tetragonal HgZrAs2O8 (space group I-4), temperature: 300 / Boltzmann equation in PET-OMat (on a structure that the potential relaxed and DFT didn't) / direction-averaged lattice thermal conductivity at room temperature from the phonon BTE with a machine-learning interatomic potential: 2.70 W m⁻¹ K⁻¹ / MLIP-BTE lattice thermal conductivity κ_L in the best-conducting direction at room temperature: 3.30 W m⁻¹ K⁻¹ / Boltzmann-transport lattice thermal conductivity κ_l along the poorest-conducting direction at room temperature from a machine-learned force field: 1.40 W m⁻¹ K⁻¹ / κ_ph anisotropy ratio (max/min, 300 K, MLFF + BTE): 2.39 / isotropic average of κ_l at room temperature in the absence of isotopic disorder (MLFF-based Boltzmann transport calculation): 2.70 W m⁻¹ K⁻¹ / average fractional linewidth Γ/ω at room temperature from the phonon BTE with an ML potential: 2.2 %
trigonal Na2Nb2TeS3 (space group P3m1), temperature: 300 / Boltzmann equation in PET-MAD, on a structure that the potential relaxed and DFT didn't / direction-averaged lattice thermal conductivity at room temperature from the phonon BTE with a machine-learning interatomic potential: 7.20 W m⁻¹ K⁻¹ / MLIP-BTE lattice thermal conductivity κ_L in the best-conducting direction at room temperature: 10.08 W m⁻¹ K⁻¹ / Boltzmann-transport lattice thermal conductivity κ_l along the poorest-conducting direction at room temperature from a machine-learned force field: 1.44 W m⁻¹ K⁻¹ / κ_ph anisotropy ratio (max/min, 300 K, MLFF + BTE): 7.00 / isotropic average of κ_l at room temperature in the absence of isotopic disorder (MLFF-based Boltzmann transport calculation): 7.32 W m⁻¹ K⁻¹ / average fractional linewidth Γ/ω at room temperature from the phonon BTE with an ML potential: 1.1 %
KLaZn4P4 (space group P-3m1), temperature: 300 / Boltzmann equation in PET-MAD, on a structure that the potential relaxed and DFT didn't / direction-averaged lattice thermal conductivity at room temperature from the phonon BTE with a machine-learning interatomic potential: 3.66 W m⁻¹ K⁻¹ / MLIP-BTE lattice thermal conductivity κ_L in the best-conducting direction at room temperature: 4.77 W m⁻¹ K⁻¹ / Boltzmann-transport lattice thermal conductivity κ_l along the poorest-conducting direction at room temperature from a machine-learned force field: 1.45 W m⁻¹ K⁻¹ / κ_ph anisotropy ratio (max/min, 300 K, MLFF + BTE): 3.29 / isotropic average of κ_l at room temperature in the absence of isotopic disorder (MLFF-based Boltzmann transport calculation): 3.81 W m⁻¹ K⁻¹ / average fractional linewidth Γ/ω at room temperature from the phonon BTE with an ML potential: 1.7 %
monoclinic In2Se3 (space group C2), temperature: 300 / Boltzmann equation in PET-MAD, on a structure that the potential relaxed and DFT didn't / direction-averaged lattice thermal conductivity at room temperature from the phonon BTE with a machine-learning interatomic potential: 2.62 W m⁻¹ K⁻¹ / MLIP-BTE lattice thermal conductivity κ_L in the best-conducting direction at room temperature: 2.84 W m⁻¹ K⁻¹ / Boltzmann-transport lattice thermal conductivity κ_l along the poorest-conducting direction at room temperature from a machine-learned force field: 2.32 W m⁻¹ K⁻¹ / κ_ph anisotropy ratio (max/min, 300 K, MLFF + BTE): 1.23 / isotropic average of κ_l at room temperature in the absence of isotopic disorder (MLFF-based Boltzmann transport calculation): 2.65 W m⁻¹ K⁻¹ / average fractional linewidth Γ/ω at room temperature from the phonon BTE with an ML potential: 1.4 % [experiment: In2Se3 (α): thermal conductivity = 1.05 W/(m K) (300 K)]
hexagonal LuAuO2 (space group P63/mmc), temperature: 300 / Boltzmann equation in PET-MAD (on a structure that the potential relaxed and DFT didn't) / direction-averaged lattice thermal conductivity at room temperature from the phonon BTE with a machine-learning interatomic potential: 16.10 W m⁻¹ K⁻¹ / MLIP-BTE lattice thermal conductivity κ_L in the best-conducting direction at room temperature: 20.10 W m⁻¹ K⁻¹ / Boltzmann-transport lattice thermal conductivity κ_l along the poorest-conducting direction at room temperature from a machine-learned force field: 14.1 W m⁻¹ K⁻¹ / κ_ph anisotropy ratio (max/min, 300 K, MLFF + BTE): 1.43 / isotropic average of κ_l at room temperature in the absence of isotopic disorder (MLFF-based Boltzmann transport calculation): 16.20 W m⁻¹ K⁻¹ / average fractional linewidth Γ/ω at room temperature from the phonon BTE with an ML potential: 1.2 %
CsKNaPO4 (space group P21/m), temperature: 300 / Boltzmann equation in PET-MAD, on a structure that the potential relaxed and DFT didn't / direction-averaged lattice thermal conductivity at room temperature from the phonon BTE with a machine-learning interatomic potential: 1.05 W m⁻¹ K⁻¹ / MLIP-BTE lattice thermal conductivity κ_L in the best-conducting direction at room temperature: 1.33 W m⁻¹ K⁻¹ / Boltzmann-transport lattice thermal conductivity κ_l along the poorest-conducting direction at room temperature from a machine-learned force field: 0.83 W m⁻¹ K⁻¹ / κ_ph anisotropy ratio (max/min, 300 K, MLFF + BTE): 1.59 / isotropic average of κ_l at room temperature in the absence of isotopic disorder (MLFF-based Boltzmann transport calculation): 1.05 W m⁻¹ K⁻¹ / average fractional linewidth Γ/ω at room temperature from the phonon BTE with an ML potential: 5.9 %
trigonal LiCdInF6 (space group P-31c), temperature: 300 / Boltzmann equation in PET-MAD, on a structure that the potential relaxed and DFT didn't / direction-averaged lattice thermal conductivity at room temperature from the phonon BTE with a machine-learning interatomic potential: 3.06 W m⁻¹ K⁻¹ / MLIP-BTE lattice thermal conductivity κ_L in the best-conducting direction at room temperature: 3.32 W m⁻¹ K⁻¹ / Boltzmann-transport lattice thermal conductivity κ_l along the poorest-conducting direction at room temperature from a machine-learned force field: 2.92 W m⁻¹ K⁻¹ / κ_ph anisotropy ratio (max/min, 300 K, MLFF + BTE): 1.14 / isotropic average of κ_l at room temperature in the absence of isotopic disorder (MLFF-based Boltzmann transport calculation): 3.07 W m⁻¹ K⁻¹ / average fractional linewidth Γ/ω at room temperature from the phonon BTE with an ML potential: 5.2 %
cubic RhAsTe (space group P213), temperature: 300, grain: 50 / Boltzmann equation in PET-MAD (on a structure that the potential relaxed and DFT didn't) / direction-averaged lattice thermal conductivity at room temperature from the phonon BTE with a machine-learning interatomic potential: 19.10 W m⁻¹ K⁻¹ / MLIP-BTE lattice thermal conductivity κ_L in the best-conducting direction at room temperature: 19.10 W m⁻¹ K⁻¹ / Boltzmann-transport lattice thermal conductivity κ_l along the poorest-conducting direction at room temperature from a machine-learned force field: 19.1 W m⁻¹ K⁻¹ / κ_ph anisotropy ratio (max/min, 300 K, MLFF + BTE): 1.00 / isotropic average of κ_l at room temperature in the absence of isotopic disorder (MLFF-based Boltzmann transport calculation): 19.80 W m⁻¹ K⁻¹ / average fractional linewidth Γ/ω at room temperature from the phonon BTE with an ML potential: 0.2 %
tetragonal ZrO2 (space group P42/mnm), temperature: 300 / Boltzmann equation in PET-OMAD (on a structure that the potential relaxed and DFT didn't) / direction-averaged lattice thermal conductivity at room temperature from the phonon BTE with a machine-learning interatomic potential: 14.40 W m⁻¹ K⁻¹ / MLIP-BTE lattice thermal conductivity κ_L in the best-conducting direction at room temperature: 17.90 W m⁻¹ K⁻¹ / Boltzmann-transport lattice thermal conductivity κ_l along the poorest-conducting direction at room temperature from a machine-learned force field: 12.7 W m⁻¹ K⁻¹ / κ_ph anisotropy ratio (max/min, 300 K, MLFF + BTE): 1.41 / isotropic average of κ_l at room temperature in the absence of isotopic disorder (MLFF-based Boltzmann transport calculation): 14.60 W m⁻¹ K⁻¹ / average fractional linewidth Γ/ω at room temperature from the phonon BTE with an ML potential: 2.5 % [experiment: ZrO2 (phase not stated): thermal conductivity = 2 W/(m K) (273 to 1473 K)]
orthorhombic CuMgAuO4 (space group Imma), temperature: 300 / Boltzmann equation in PET-MAD, on a structure that the potential relaxed and DFT didn't / direction-averaged lattice thermal conductivity at room temperature from the phonon BTE with a machine-learning interatomic potential: 17.46 W m⁻¹ K⁻¹ / MLIP-BTE lattice thermal conductivity κ_L in the best-conducting direction at room temperature: 25.48 W m⁻¹ K⁻¹ / Boltzmann-transport lattice thermal conductivity κ_l along the poorest-conducting direction at room temperature from a machine-learned force field: 2.36 W m⁻¹ K⁻¹ / κ_ph anisotropy ratio (max/min, 300 K, MLFF + BTE): 10.79 / isotropic average of κ_l at room temperature in the absence of isotopic disorder (MLFF-based Boltzmann transport calculation): 17.74 W m⁻¹ K⁻¹ / average fractional linewidth Γ/ω at room temperature from the phonon BTE with an ML potential: 1.4 %
rhombohedral La2GeCl2 (space group R-3m), temperature: 300 / Boltzmann equation in PET-MAD, on a structure that the potential relaxed and DFT didn't / direction-averaged lattice thermal conductivity at room temperature from the phonon BTE with a machine-learning interatomic potential: 3.52 W m⁻¹ K⁻¹ / MLIP-BTE lattice thermal conductivity κ_L in the best-conducting direction at room temperature: 4.95 W m⁻¹ K⁻¹ / Boltzmann-transport lattice thermal conductivity κ_l along the poorest-conducting direction at room temperature from a machine-learned force field: 0.66 W m⁻¹ K⁻¹ / κ_ph anisotropy ratio (max/min, 300 K, MLFF + BTE): 7.50 / isotropic average of κ_l at room temperature in the absence of isotopic disorder (MLFF-based Boltzmann transport calculation): 3.55 W m⁻¹ K⁻¹ / average fractional linewidth Γ/ω at room temperature from the phonon BTE with an ML potential: 1.3 %
monoclinic Cs2Ge2Se5 (space group C2/c), temperature: 300 / Boltzmann equation in PET-MAD, on a structure that the potential relaxed and DFT didn't / direction-averaged lattice thermal conductivity at room temperature from the phonon BTE with a machine-learning interatomic potential: 0.20 W m⁻¹ K⁻¹ / MLIP-BTE lattice thermal conductivity κ_L in the best-conducting direction at room temperature: 0.25 W m⁻¹ K⁻¹ / Boltzmann-transport lattice thermal conductivity κ_l along the poorest-conducting direction at room temperature from a machine-learned force field: 0.16 W m⁻¹ K⁻¹ / κ_ph anisotropy ratio (max/min, 300 K, MLFF + BTE): 1.55 / isotropic average of κ_l at room temperature in the absence of isotopic disorder (MLFF-based Boltzmann transport calculation): 0.20 W m⁻¹ K⁻¹ / average fractional linewidth Γ/ω at room temperature from the phonon BTE with an ML potential: 5.4 %
monoclinic NaSi2P5 (space group C2/m), temperature: 300 / Boltzmann equation in PET-MAD, on a structure that the potential relaxed and DFT didn't / direction-averaged lattice thermal conductivity at room temperature from the phonon BTE with a machine-learning interatomic potential: 3.97 W m⁻¹ K⁻¹ / MLIP-BTE lattice thermal conductivity κ_L in the best-conducting direction at room temperature: 9.70 W m⁻¹ K⁻¹ / Boltzmann-transport lattice thermal conductivity κ_l along the poorest-conducting direction at room temperature from a machine-learned force field: 0.66 W m⁻¹ K⁻¹ / κ_ph anisotropy ratio (max/min, 300 K, MLFF + BTE): 14.80 / isotropic average of κ_l at room temperature in the absence of isotopic disorder (MLFF-based Boltzmann transport calculation): 3.99 W m⁻¹ K⁻¹ / average fractional linewidth Γ/ω at room temperature from the phonon BTE with an ML potential: 1.9 %
orthorhombic Cs2CaSnO4 (space group Pnma), temperature: 300 / Boltzmann equation in PET-MAD, on a structure that the potential relaxed and DFT didn't / direction-averaged lattice thermal conductivity at room temperature from the phonon BTE with a machine-learning interatomic potential: 0.81 W m⁻¹ K⁻¹ / MLIP-BTE lattice thermal conductivity κ_L in the best-conducting direction at room temperature: 0.85 W m⁻¹ K⁻¹ / Boltzmann-transport lattice thermal conductivity κ_l along the poorest-conducting direction at room temperature from a machine-learned force field: 0.76 W m⁻¹ K⁻¹ / κ_ph anisotropy ratio (max/min, 300 K, MLFF + BTE): 1.12 / isotropic average of κ_l at room temperature in the absence of isotopic disorder (MLFF-based Boltzmann transport calculation): 0.82 W m⁻¹ K⁻¹ / average fractional linewidth Γ/ω at room temperature from the phonon BTE with an ML potential: 5.2 %
monoclinic YSbO4 (space group P2/c), temperature: 300, grain: 20 / Boltzmann equation in PET-MAD, on a structure that the potential relaxed and DFT didn't / direction-averaged lattice thermal conductivity at room temperature from the phonon BTE with a machine-learning interatomic potential: 6.91 W m⁻¹ K⁻¹ / MLIP-BTE lattice thermal conductivity κ_L in the best-conducting direction at room temperature: 7.76 W m⁻¹ K⁻¹ / Boltzmann-transport lattice thermal conductivity κ_l along the poorest-conducting direction at room temperature from a machine-learned force field: 5.39 W m⁻¹ K⁻¹ / κ_ph anisotropy ratio (max/min, 300 K, MLFF + BTE): 1.44 / isotropic average of κ_l at room temperature in the absence of isotopic disorder (MLFF-based Boltzmann transport calculation): 6.92 W m⁻¹ K⁻¹ / average fractional linewidth Γ/ω at room temperature from the phonon BTE with an ML potential: 1.6 %
monoclinic KLaPdO3 (space group C2/m), temperature: 300 / Boltzmann equation in PET-MAD, on a structure that the potential relaxed and DFT didn't / direction-averaged lattice thermal conductivity at room temperature from the phonon BTE with a machine-learning interatomic potential: 3.57 W m⁻¹ K⁻¹ / MLIP-BTE lattice thermal conductivity κ_L in the best-conducting direction at room temperature: 5.12 W m⁻¹ K⁻¹ / Boltzmann-transport lattice thermal conductivity κ_l along the poorest-conducting direction at room temperature from a machine-learned force field: 1.23 W m⁻¹ K⁻¹ / κ_ph anisotropy ratio (max/min, 300 K, MLFF + BTE): 4.15 / isotropic average of κ_l at room temperature in the absence of isotopic disorder (MLFF-based Boltzmann transport calculation): 3.59 W m⁻¹ K⁻¹ / average fractional linewidth Γ/ω at room temperature from the phonon BTE with an ML potential: 3.6 %
cubic VPtAl (space group F-43m), temperature: 300 / Boltzmann equation in PET-OMat, on a structure that the potential relaxed and DFT didn't / direction-averaged lattice thermal conductivity at room temperature from the phonon BTE with a machine-learning interatomic potential: 29.66 W m⁻¹ K⁻¹ / MLIP-BTE lattice thermal conductivity κ_L in the best-conducting direction at room temperature: 29.66 W m⁻¹ K⁻¹ / Boltzmann-transport lattice thermal conductivity κ_l along the poorest-conducting direction at room temperature from a machine-learned force field: 29.66 W m⁻¹ K⁻¹ / κ_ph anisotropy ratio (max/min, 300 K, MLFF + BTE): 1.00 / isotropic average of κ_l at room temperature in the absence of isotopic disorder (MLFF-based Boltzmann transport calculation): 29.82 W m⁻¹ K⁻¹ / average fractional linewidth Γ/ω at room temperature from the phonon BTE with an ML potential: 0.6 %
monoclinic YZnSiN3 (space group Cc), temperature: 300 / Boltzmann equation in PET-MAD, on a structure that the potential relaxed and DFT didn't / direction-averaged lattice thermal conductivity at room temperature from the phonon BTE with a machine-learning interatomic potential: 8.32 W m⁻¹ K⁻¹ / MLIP-BTE lattice thermal conductivity κ_L in the best-conducting direction at room temperature: 10.87 W m⁻¹ K⁻¹ / Boltzmann-transport lattice thermal conductivity κ_l along the poorest-conducting direction at room temperature from a machine-learned force field: 6.02 W m⁻¹ K⁻¹ / κ_ph anisotropy ratio (max/min, 300 K, MLFF + BTE): 1.80 / isotropic average of κ_l at room temperature in the absence of isotopic disorder (MLFF-based Boltzmann transport calculation): 8.42 W m⁻¹ K⁻¹ / average fractional linewidth Γ/ω at room temperature from the phonon BTE with an ML potential: 1.4 %
orthorhombic NaScGeO4 (space group Pnma), temperature: 300 / Boltzmann equation in PET-MAD, on a structure that the potential relaxed and DFT didn't / direction-averaged lattice thermal conductivity at room temperature from the phonon BTE with a machine-learning interatomic potential: 4.08 W m⁻¹ K⁻¹ / MLIP-BTE lattice thermal conductivity κ_L in the best-conducting direction at room temperature: 5.73 W m⁻¹ K⁻¹ / Boltzmann-transport lattice thermal conductivity κ_l along the poorest-conducting direction at room temperature from a machine-learned force field: 1.32 W m⁻¹ K⁻¹ / κ_ph anisotropy ratio (max/min, 300 K, MLFF + BTE): 4.33 / isotropic average of κ_l at room temperature in the absence of isotopic disorder (MLFF-based Boltzmann transport calculation): 4.11 W m⁻¹ K⁻¹ / average fractional linewidth Γ/ω at room temperature from the phonon BTE with an ML potential: 1.9 %
tetragonal CuGaGe2P4 (space group I-4), temperature: 300 / Boltzmann equation in PET-MAD, on a structure that the potential relaxed and DFT didn't / direction-averaged lattice thermal conductivity at room temperature from the phonon BTE with a machine-learning interatomic potential: 34.20 W m⁻¹ K⁻¹ / MLIP-BTE lattice thermal conductivity κ_L in the best-conducting direction at room temperature: 34.39 W m⁻¹ K⁻¹ / Boltzmann-transport lattice thermal conductivity κ_l along the poorest-conducting direction at room temperature from a machine-learned force field: 33.83 W m⁻¹ K⁻¹ / κ_ph anisotropy ratio (max/min, 300 K, MLFF + BTE): 1.02 / isotropic average of κ_l at room temperature in the absence of isotopic disorder (MLFF-based Boltzmann transport calculation): 36.10 W m⁻¹ K⁻¹ / average fractional linewidth Γ/ω at room temperature from the phonon BTE with an ML potential: 0.9 %
orthorhombic Hg2CdTe2Br2 (space group I212121), temperature: 300 / Boltzmann equation in PET-MAD, on a structure that the potential relaxed and DFT didn't / direction-averaged lattice thermal conductivity at room temperature from the phonon BTE with a machine-learning interatomic potential: 0.27 W m⁻¹ K⁻¹ / MLIP-BTE lattice thermal conductivity κ_L in the best-conducting direction at room temperature: 0.28 W m⁻¹ K⁻¹ / Boltzmann-transport lattice thermal conductivity κ_l along the poorest-conducting direction at room temperature from a machine-learned force field: 0.25 W m⁻¹ K⁻¹ / κ_ph anisotropy ratio (max/min, 300 K, MLFF + BTE): 1.16 / isotropic average of κ_l at room temperature in the absence of isotopic disorder (MLFF-based Boltzmann transport calculation): 0.27 W m⁻¹ K⁻¹ / average fractional linewidth Γ/ω at room temperature from the phonon BTE with an ML potential: 6.5 %